First-principles data

r²SCAN gives Ga2SiO5 (C2/c) a conventional cell volume (32 atoms) of 292.2 Å³.

PBEsol predicts that MgHgSn2AsP3 (P1, no. 1) has a conventional cell volume (8 atoms) of 204.6 Å³ and a volume per atom of 25.57 Å³.

HSE06 predicts that Sr2Ag6AlGa3 (P-6m2) has a conventional cell volume of 254.2 Å³ and a number of atoms in the cell of 12.

r²SCAN predicts that MgZnS2 (R3m) has a conventional cell volume (hexagonal axes) of 252.5 Å³ and a number of formula units Z of 3.

r2SCAN+U gives Na2UF6 (Immm) a conventional cell volume of 249.7 Å³ and a number of atoms in the cell of 18.

WC gives Zr4AlSiC2 (P-6m2, no. 187) a conventional cell volume of 131.1 Å³, a number of atoms in the cell of 8 and a volume per atom of 16.39 Å³.

r²SCAN predicts that Au7Pt2 (P-31m, no. 162) has a conventional cell volume of 152.6 Å³ and a number of formula units Z of 1.

PBEsol gives Au2In (I4/mmm, no. 139) a conventional cell volume of 112.3 Å³ and a number of atoms in the cell of 6.

PET-OMat-S (machine-learned potential) gives Y2Pt2Te (P-6m2, no. 187) a conventional cell volume (Z = 1) of 128.7 Å³.

r2SCAN+rVV10 predicts that CdZnS2 (P-3m1, no. 164) has a conventional cell volume of 174.2 Å³ and a number of formula units Z of 2.

r²SCAN gives Nb13V3 (Amm2, no. 38) a conventional cell volume of 556.8 Å³, a number of atoms in the cell of 32 and a volume per atom of 17.40 Å³.

BEEF-vdW predicts that ZnIn2GeO6 (P-3m1, no. 164) has a conventional cell volume (Z = 1) of 137.1 Å³ and a volume per atom of 13.71 Å³.

HSE06 gives Li2ZnSiS2Se2 (C2, no. 5) a conventional cell volume of 332.2 Å³ and a number of formula units Z of 2.

r²SCAN predicts that LaPt2AlGe (P4/nmm, no. 129) has a conventional cell volume (Z = 2) of 194.6 Å³.

PET-OMat-S (machine-learned potential) predicts that Ba3SrRh2O9 (P-3m1) has a conventional cell volume (Z = 1) of 242.2 Å³.

r2SCAN+rVV10 predicts that rock salt PbTe (Fm-3m, no. 225) has a conventional cell volume (Z = 4) of 273.3 Å³.

PBEsol gives Li2BeSi (P6_3/mmc, no. 194) a conventional cell volume of 108.8 Å³ and a number of atoms in the cell of 8.

PET-MAD-S 1.6 (machine-learned potential) predicts that Ni2GaAl2 (P3m1) has a conventional cell volume (Z = 1) of 67.35 Å³.

r²SCAN predicts that Zr3BN5 (P3) has a conventional cell volume of 984.2 Å³, a number of formula units Z of 8 and a volume per atom of 13.67 Å³.

r²SCAN gives Sm2Ir3Ga9 (Cmcm, no. 63) a conventional cell volume (56 atoms) of 939.1 Å³.

r²SCAN predicts that LiCu2Al (Fm-3m) has a conventional cell volume (16 atoms) of 198.4 Å³.

r2SCAN+SOC gives LiRh6Si4 (P-6m2) a conventional cell volume of 153.6 Å³ and a number of atoms in the cell of 11.

r2SCAN+rVV10 gives MgPdO3 (P-31c, no. 163) a conventional cell volume (Z = 4) of 210.0 Å³.

PBEsol predicts that β-Al2TiO5 (Cmcm, no. 63) has a conventional cell volume (32 atoms) of 325.2 Å³.

PBEsol predicts that rhombohedral Bi has a conventional cell volume (hexagonal axes) of 206.1 Å³ and a number of atoms in the cell of 6.

PET-OMat-S (machine-learned potential) predicts that TiMoNH (R3m, no. 160) has a conventional cell volume (hexagonal axes, 12 atoms) of 112.1 Å³.

r²SCAN gives HgAl2Te4 (Pmn21) a conventional cell volume (14 atoms) of 459.1 Å³.

PET-OMat-S (machine-learned potential) gives 2H-SiGe a conventional cell volume of 87.79 Å³ and a number of atoms in the cell of 4.

PBEsol gives Au5Zn4Pb (P4/mmm, no. 123) a conventional cell volume of 168.8 Å³ and a number of formula units Z of 1.

PBE predicts that AuCu2 (Fd-3m, no. 227) has a conventional cell volume (24 atoms) of 335.5 Å³.

vdW-DF-C09 gives MgHfIrAl (F-43m, no. 216) a conventional cell volume (Z = 4) of 259.8 Å³.

HSE12s+SOC gives Ta2AuNiCu2In2 (P-4m2, no. 115) a conventional cell volume of 127.2 Å³ and a number of atoms in the cell of 8.